Computed values

Within PET-MAD-S 1.6 (machine-learned potential), In5PAs4 in R3m is found to have a unit-cell volume (hexagonal axes) of 835.7 Å³ and a number of atoms in the cell of 30.
Na5Bi4 in I4/mmm was studied in r2SCAN+rVV10, where its unit cell volume equals 519.1 Å³ and its number of atoms in the cell equals 18.
Within r2SCAN, CaIrO4 in C2/c is found to have a unit cell volume (Z = 4) of 337.3 Å³.
Within r2SCAN, Sc4MnZn in P-1 is found to have a unit cell volume of 252.0 Å³, a number of formula units Z of 2 and a volume per atom of 21.00 Å³.
Within r2SCAN, Bi2Sb4As3Se3 in P-1 is found to have a cell volume of 315.3 Å³ and a number of atoms in the cell of 12.
Within PBEsol, WRu8 in I4/mmm is found to have a cell volume V of 245.5 Å³ and a number of atoms in the cell of 18.
Within PBEsol, CSi3 in Pmn21 is found to have a unit cell volume of 114.3 Å³ and a number of atoms in the cell of 8.
Within SOGGA, Ni2PdCd4 in I4/mmm is found to have a cell volume (14 atoms) of 220.0 Å³.
Within LDA, SiSSe in Pmm2 is found to have a conventional cell volume (3 atoms) of 64.80 Å³.
Within PBEsol, Nb2MnCo3 in P63/mmc is found to have a unit cell volume (12 atoms) of 148.1 Å³.
Within r2SCAN, LuNi4Sn in F-43m is found to have a unit cell volume (Z = 4) of 332.4 Å³.
Bi4InSe7 in P-3m1 was studied in r2SCAN+rVV10, where its unit cell volume (Z = 1) equals 341.0 Å³.
Within PBE+D2, CoPd in P-6m2 is found to have a cell volume V (Z = 1) of 25.73 Å³.
ZrSiTe in P4/nmm was studied in r2SCAN+rVV10, where its conventional cell volume equals 134.0 Å³ and its number of formula units Z equals 2.
Within r2SCAN, HfTi2Al5 in I4/mmm is found to have a cell volume V of 262.7 Å³, a number of formula units Z of 2 and a volume per atom of 16.42 Å³.
Ta3Ga in Pmmn was studied in PET-OMAD-S (machine-learned potential), where its volume of the unit cell equals 135.8 Å³, its number of formula units Z equals 2 and its volume per atom equals 16.97 Å³.
LiRhF4 in Cmmm was studied in LDA, where its unit-cell volume equals 125.6 Å³ and its number of atoms in the cell equals 12.
Within r2SCANh, A15 Ti3Ir is found to have a unit cell volume of 124.6 Å³ and a number of atoms in the cell of 8.
cubic GaAs was studied in PBEsol, where its unit cell volume (Z = 4) equals 185.2 Å³.
KOs2O6 in I4122 was studied in r2SCAN+rVV10, where its unit cell volume (36 atoms) equals 508.7 Å³.
Cu2GaAlS4 in I-4 was studied in r2SCAN, where its conventional cell volume (16 atoms) equals 295.5 Å³ and its volume per atom equals 18.47 Å³.
Within HSE06, SrCa2As2P in Amm2 is found to have a volume of the unit cell of 650.8 Å³ and a number of formula units Z of 4.
AlTaO4 in P2/c was studied in PET-OMAD-S (machine-learned potential), where its cell volume V (12 atoms) equals 120.7 Å³.
Within LDA, Sr2Ag2In in C2/c is found to have a conventional cell volume (Z = 4) of 523.0 Å³ and a volume per atom of 26.15 Å³.
Within r2SCAN+D4, Ti2MoSbTe6 in P-3m1 is found to have a unit cell volume (Z = 2) of 557.0 Å³.
Within r2SCAN+rVV10, BaGaN in P4/nmm is found to have a cell volume of 129.5 Å³, a number of formula units Z of 2 and a volume per atom of 21.58 Å³.
Within r2SCAN, SrZrP2O8 in C2/m is found to have a cell volume V (24 atoms) of 335.5 Å³.
NiMoO(PO4) in C2/c was studied in r2SCAN+U, where its cell volume equals 371.2 Å³ and its number of formula units Z equals 4.
bcc K was studied in PBEsol (remark: doubtful), where its volume of the unit cell equals 141.5 Å³ and its number of atoms in the cell equals 2.
Hf3C2 in P63/mmc was studied in MACE-MPA-0 (machine-learned potential), where its unit cell volume (10 atoms) equals 152.3 Å³.
Within r2SCAN+rVV10, Sr2PbSnO6 in P21/c is found to have a unit-cell volume (Z = 2) of 277.4 Å³.
Sc2InN3 in Immm was studied in PET-OMAD-S (machine-learned potential), where its volume of the conventional unit cell equals 139.4 Å³, its number of formula units Z equals 2 and its volume per atom equals 11.61 Å³.